DFT results

Compound  Symmetry  System  Theory  Remark  Result
As2Te2S  P-1  -  r2SCAN+rVV10  -  average second-order on-site IFC of As atoms 130 N/m; average second-order on-site IFC of Te atoms 89 N/m; average second-order on-site IFC of S atoms 123 N/m
Hf$_3$MnB$_7$  Cmcm  -  r²SCAN  -  local magnetic moment on Mn 1.70 Bohr magnetons
Sc2Se2S  C2/m  Br on Se's site  r2SCAN with HSE06 band edges  -  trap level E$_t$ − E$_v$ (+1/0) 1.52 eV; trap depth E$_c$ − E$_t$ (+1/0) 0.01 eV
ε-silver vanadium oxide  -  -  r²SCAN  without LO-TO splitting  highest optical phonon frequency at Γ 1015 1/cm
MgSc$_2$Pd$_3$  P4/mmm  at 5 GPa  r²SCAN  -  lowest q = 0 optical phonon frequency ν$_{opt}$ (minus sign if imaginary) 88.59 1/cm
CaSn$_2$Se$_3$  Immm  -  HSE06 + SOC  -  Seebeck coefficient S$_a$ of the undoped material at 600 K 125 μV/K; Seebeck coefficient S$_a$ of the undoped material at 900 K 42 μV/K; thermoelectric power of the undoped crystal parallel to the b axis at 600 K 22 μV/K; thermoelectric power of the undoped crystal parallel to the b axis at 900 K 19 μV/K; c-axis Seebeck coefficient α$_c$ (undoped, T = 600 K) 102 μV/K; c-axis Seebeck coefficient α$_c$ (undoped, T = 900 K) 72 μV/K
RaCrN2  Cmce  -  r²SCAN  -  DOS(E$_F$) (with SOC) 0.16 per eV per atom
KNpO$_2$(CO$_3$)  P6$_3$/mmc  237Np Mössbauer resonance  r²SCAN  -  neptunium isomer shift referenced to NpAl$_2$ -17 mm/s
Cu$_2$MoSe$_4$  P$\bar{4}$2m  Mg$_\text{Cu}$, in the growth that favours it most  r2SCAN+rVV10 with HSE06 band edges  further charges may be stable  formation energy with the Fermi level at midgap 1.95 eV
CaMg$_2$In$_3$  P6$_3$/mmc  -  r²SCAN  -  Ca-site V$_{zz}$ -0.39 ×10²¹ V/m²; Ca quadrupolar asymmetry parameter η$_Q$ 0.00; absolute value of eQV_zz/h at the calcium nucleus 0.388 MHz; highest pure quadrupole resonance frequency of calcium 0.083 MHz; Mg-site V$_{zz}$ 0.98 ×10²¹ V/m²; Mg quadrupolar asymmetry parameter η$_Q$ 0.00
Pr$_4$InTe$_3$  Pm$\bar{3}$m  -  r2SCAN+rVV10  -  density 6.72 g/cm^3; electronic density of states at the Fermi level N(E$_F$) 0.32 per eV per atom
Sr$_2$HfS$_4$  P2$_1$/m  -  r2SCAN+rVV10 shifted to the HSE06 gap  -  b-axis refractive index at 589 nm 2.28; 589 nm refractive index for polarization 6° off the c-axis 2.29; refractive index at 589 nm for light polarized almost perpendicular to the bc plane 2.34
Ca$_3$Ag$_6$Sn$_5$  Immm  -  r²SCAN  -  DOS(E$_F$) (with SOC) 0.39 per eV per atom
Pb$_3$Te$_2$Cl$_2$  C2/m  -  HSE  -  theoretical band gap E$_g$ 1.6 eV
Co$_8$NiPt$_2$  Cm  -  SOGGA  doubtful: it includes the strain energy of another functional's geometry  enthalpy of mixing ΔH$_{mix}$ from the C2/m end members Co$_8$Ni$_3$ and Co$_8$Pt$_3$ 2.861 meV/atom
barium zincate  P3$_1$21  -  Boltzmann equation in r2SCAN  -  wave-like tunneling fraction of the lattice thermal conductivity at room temperature from the Boltzmann transport equation with r2SCAN 9.36 %; κ$_L$,max/κ$_L$,min at room temperature (r2SCAN, BTE) 1.16; 300 K lattice thermal conductivity (LTC) in the lowest-κ direction from r2SCAN Boltzmann transport calculations 2.72 W/(m K); mean phonon Γ/ω at room temperature (r2SCAN BTE) 3.16 %; average lattice thermal conductivity at room temperature (r2SCAN) 2.87 W/(m K)
silver tetracyanoborate  P$\bar{4}$3m  Te$_\text{B}$, 1 in 4  RS-DDH  doubtful  theoretical largest energy gap near the Fermi level 3.688 eV
TiTa2B4  Immm  -  r²SCAN  -  Bader partial charge averaged over Ti sites 1.54 e; Bader partial charge averaged over Ta sites 1.13 e; Bader partial charge averaged over B sites -0.95 e
hafnium molybdate  P$\bar{3}$1c  -  r2SCAN+rVV10  -  volume 15 Å³/atom
Sc$_3$Zr$_2$Si$_3$  P6$_3$/mcm  -  r²SCAN  -  Sc-site V$_{zz}$ -2.52 ×10²¹ V/m²; Sc quadrupolar asymmetry parameter η$_Q$ 0.70; absolute value of eQV_zz/h at the scandium nucleus 13.4 MHz; highest pure quadrupole resonance frequency of scandium 2.73 MHz; Zr-site V$_{zz}$ -2.21 ×10²¹ V/m²; Zr quadrupolar asymmetry parameter η$_Q$ 0.00
Sc$_2$Cu$_3$Ga$_5$  Cmc2$_1$  -  r²SCAN  -  4p-projected electron count per Ga site in the occupied bands 2.4; band center ε_4p − E$_F$ of occupied Ga states -3.48 eV
Fe2CoRh  P4/mmm  -  r²SCAN  -  worst-axis ρ$_{0λ}$ 9.86 ×10⁻¹⁶ Ω m²; current spin polarisation P 63 %
MgCoB  P4/nmm  -  r²SCAN  -  absorption cross section per unit volume of a small sphere in water from 400 to 700 nm 21 μm²/μm³; absorption cross section per unit volume of a small sphere in water from 700 to 1350 nm 4.4 μm²/μm³
ZrW6Mo  P4/mmm  -  r²SCAN  -  ⟨V$_{Bader}$⟩(Zr) 12.4 Å^3; ⟨V$_{Bader}$⟩(W) 17.3 Å^3; ⟨V$_{Bader}$⟩(Mo) 15.0 Å^3